{"compound": "tetragonal Co5Fe2", "space_group": "I4/mmm", "method": "r2SCAN", "remark": "doubtful", "volume of the unit cell [Å³]": 155.5, "number of formula units Z": 2}
{"compound": "orthorhombic Co2Sr3O5Br2", "space_group": "Imm2", "method": "r2SCAN+U+rVV10", "unit-cell volume [Å³]": 391.2, "number of formula units Z": 2, "volume per atom [Å³]": 16.30}
{"compound": "triclinic Ag2SrGeS2Se2", "space_group": "P1", "method": "r2SCAN", "cell volume (Z = 2) [Å³]": 387.4, "volume per atom [Å³]": 24.21}
{"compound": "rhombohedral Zr2SrBaO6", "space_group": "R3m", "method": "rigid-ion Morse (force field)", "remark": "doubtful", "unit cell volume (hexagonal axes, 30 atoms) [Å³]": 437.5}